Calculated properties

LiCaPO4 (space group P31c) / DFT (r2SCAN) / strongest IR peak position: 981 cm^-1 / IR intensity of the most intense mode: 778 km/mol / total integrated IR intensity: 4135 km/mol / highest polar longitudinal optical phonon frequency: 1143 cm^-1
HgAgAsS3 (space group Cc, #9) / DFT (r2SCAN) / strongest IR peak position: 300 cm^-1 / IR intensity of the most intense mode: 243 km/mol / total integrated IR intensity: 1464 km/mol / highest polar longitudinal optical phonon frequency: 372 cm^-1
Bi2BaO4 (space group R-3m, #166) / r2SCAN+rVV10 and r2SCAN / strongest IR peak position: 308 cm^-1 / IR intensity of the most intense mode: 2062 km/mol / total integrated IR intensity: 4793 km/mol / highest polar longitudinal optical phonon frequency: 691 cm^-1
CaAu2F8 (space group I422) / DFT (r2SCAN) / strongest IR peak position: 570 cm^-1 / IR intensity of the most intense mode: 698 km/mol / total integrated IR intensity: 2136 km/mol / highest polar longitudinal optical phonon frequency: 631 cm^-1